Calculated properties

1. Cd6SeS2Te3 (space group P31m, #157): PBE unit cell volume 375.8 Å³, number of atoms in the cell 12
2. CuSi3 (space group R-3m, #166): r²SCAN unit cell volume (hexagonal axes) 427.2 Å³, number of formula units Z 6, volume per atom 17.80 Å³
3. Fe5Pt6Mn (space group Cmmm, #65): PBEsol unit cell volume 324.1 Å³, number of formula units Z 2, volume per atom 13.50 Å³
4. Ge3SiO8 (space group Cmmm): rigid-ion Morse (force field) unit cell volume 219.4 Å³, number of atoms in the cell 24
5. SrTl2 (space group P6_3/mmc, #194): MACE-MPA-0 (machine-learned potential) unit cell volume (6 atoms) 193.0 Å³
6. rhenium (space group Pm-3n, #223): EAM (force field) unit cell volume (8 atoms) 117.7 Å³, volume per atom 14.71 Å³
7. Mn2RhB2 (space group Cmmm, #65): mBEEF unit cell volume (10 atoms) 99.00 Å³, volume per atom 9.900 Å³
8. Fe2P3O10Cl (space group Pmn2_1, #31): r²SCAN unit cell volume (32 atoms) 457.6 Å³, volume per atom 14.30 Å³
9. WNbGe2Si2 (space group Cm, #8): SevenNet-0 (machine-learned potential) unit cell volume 182.5 Å³, number of atoms in the cell 12, volume per atom 15.21 Å³
10. magnesium tin nitride (space group P-6m2, #187): PET-OMat-S (machine-learned potential) unit cell volume (4 atoms) 53.30 Å³, volume per atom 13.33 Å³
11. Mg3AsN (space group I4/mcm, #140): HSE06 unit cell volume (20 atoms) 297.8 Å³, volume per atom 14.89 Å³
12. GeBi2Te4 (space group R3m, #160): r²SCAN+rVV10 unit cell volume (hexagonal axes) 686.6 Å³, number of atoms in the cell 21
13. ZnPdGa2Te5 (space group Pnc2): r²SCAN+rVV10 unit cell volume 1046 Å³, number of formula units Z 4
14. Mn4FeGa3 (space group P-31m, #162): r²SCAN unit cell volume 226.6 Å³, number of formula units Z 2
15. Sr3Ti2ZrO9 (space group P-3m1, #164): HSE06 unit cell volume 188.3 Å³, number of formula units Z 1
16. AgInSn2 (space group C2/m): r²SCAN unit cell volume 198.1 Å³, number of atoms in the cell 8
17. Sr2TeSe5 (space group Cmm2, #35): PBEsol unit cell volume 407.5 Å³, number of atoms in the cell 16
18. Ta2WSi6 (space group C222): PBEsol unit cell volume 251.3 Å³, number of formula units Z 2, volume per atom 13.96 Å³
19. TaTi5Fe2 (space group P-4m2, #115): EAM (force field) unit cell volume 130.5 Å³, number of atoms in the cell 8, volume per atom 16.31 Å³
20. iridium(VI) oxide (space group P4_2/mnm, #136): r²SCAN+rVV10 unit cell volume (16 atoms) 182.4 Å³, volume per atom 11.40 Å³
21. Al2Ga2PAs3 (space group Pmm2, #25): GFN1-xTB (tight binding) unit cell volume 180.0 Å³, number of formula units Z 1, volume per atom 22.50 Å³
22. CsInTe2 (space group C2/c, #15): r²SCANh unit cell volume 2829 Å³, number of formula units Z 16
23. Pd4CuNiIn6 (space group I4/mmm, #139): r²SCAN+rVV10 unit cell volume 400.0 Å³, number of formula units Z 2
24. Sr2Au3ZnGa4 (space group P-4m2): PET-OMat-S (machine-learned potential) unit cell volume (10 atoms) 219.0 Å³